r2SCAN+U gives monoclinic NaCoF4 (P2_1/c) a formation energy relative to the convex hull of 0.0 meV per atom and a crystal density of 3.50 g cm⁻³.
GW (G0W0 from r2SCAN) gives orthorhombic Y2CrVO8 (F222) a CBM splitting between the two spin channels of 0.52 eV, a quasiparticle renormalization factor Z at the VBM of 0.69 and a quasiparticle residue at the bottom of the conduction band of 0.69.
DFT-r2SCAN predicts that Lu2ZrO5 (Cmcm) has an electron DOS effective mass of 0.50 m_0, an effective DOS Nc (T = 300 K) of 8.9e+18 cm⁻³, an energy separation to the next conduction band of 0.35 eV, a hole effective mass mp* of 2.0 m_0, a hole DOS mass mdh of 3.0 m_0 and a hole effective density of states (Nv) at 300 K of 1.3e+20 cm⁻³.
r2SCAN with HSE06 band edges gives Li replacing Mg in orthorhombic strontium magnesium fluoride (SrMgF4) (Cmc2_1) (remark: further charges may be stable) an acceptor level (0/1-) above Ev of 2.84 eV and an acceptor level (0/1-) below Ec of 6.28 eV.
DFT-r2SCAN gives hexagonal CeRh6Ge4 (P-6m2) a 5d orbital population per Ce atom (occupied states) of 2.2, a cerium 5d band centre (filled states only, Fermi level at zero) of -2.98 eV, a 4f orbital population per Ce atom (occupied states) of 1.1, a cerium 4f band centre (filled states only, Fermi level at zero) of -0.53 eV, a 4d orbital population per Rh atom (occupied states) of 8.4 and a rhodium 4d band centre (filled states only, Fermi level at zero) of -2.70 eV.
DFT-r2SCAN gives Cu3MgV4O14 (P1) a total magnetic moment per atom of 0.05 Bohr magnetons per atom.
DFT-HSE06 predicts that Te replacing Sb neighboring a H interstitial in cubic gallium antimonide (remark: the host may rearrange around Te_Sb–H_i(0)) has a M_tot (q = 0) of 0 μB.
DFT-r2SCAN predicts that orthorhombic BaCl2·H2O (Pnma) has an average net Bader charge per Ba atom of 1.64 e, an average net Bader charge per O atom of -1.24 e, an average net Bader charge per H atom of 0.61 e and an average net Bader charge per Cl atom of -0.81 e.
r2SCAN+rVV10 gives a (0001)-oriented rhombohedral Bi2TeSe2 surface (R-3m) a surface energy per unit area of 0.16 J/m^2.
r2SCAN+rVV10 gives hexagonal vanadium diselenide (VSe2) (P-6m2) a hole effective mass in the ab plane of 1.9 m_0 and a mh* along c of 3.4 m_0.
DFT-r2SCAN gives orthorhombic AsPO5 (P2_12_12_1) (at 300 kelvin) a 100 × F_cubic/F_harmonic at classical thermal displacements of 12, a four-phonon percentage of the total scattering rate of heat-carrying phonons of 11 and a coherences' conductivity κC as a percentage of total lattice thermal conductivity of 4.
r2SCAN+rVV10 predicts that Ho2MgSe4 (Fd-3m) has an electric field gradient Vzz at Mg of 0.00 ×10²¹ V/m², an electric field gradient Vzz at Se of 6.56 ×10²¹ V/m² and an asymmetry parameter η of the Se EFG tensor of 0.00.
DFT-HSE06 predicts that rhombohedral K3Sr3OsO8 (R-3m) has a computed band gap Eg of 1.21 eV.
r2SCAN with HSE06 band edges gives Al replacing Ti in monoclinic Pb3ZrTi2O9 (Cm) (Wyckoff 2a (0.31, 0, 0.82), at the chemical potential limit that most favors the defect) a defect formation energy at the valence band maximum (q = +1) of 1.30 eV and a defect formation energy at the valence band maximum (q = -1) of 1.72 eV.
DFT-r2SCAN gives orthorhombic V6Ru5Pt (Cmmm) a formation energy per atom of -0.30 eV atom⁻¹.
PBEsol+DMFT at 600 K with a fixed double counting predicts that orthorhombic TiCrAs (Pnma) (double counting: fixed, bands: pbesol, kelvin: 600) has a magnetic-ion character at the poorer band edge in DMFT, set to 0 if gapless or if a wide band determines the gap of 0.00 %.